Crystal, Method, Remark, Result
"palmierite-type Ba3V2O8(01-12) on top of cubic Si(100), lattice match 2", r2SCAN+rVV10, -, work of interfacial separation 1.11 J/m²; minimum interfacial distance 1.70 angstrom; dipole potential step across the interface -2.10 eV
orthorhombic Y3Ge4(001) on top of hexagonal MnTe(0001), r2SCAN+rVV10, this method failed a lab check: work of separation, work of interfacial separation 0.625 J/m²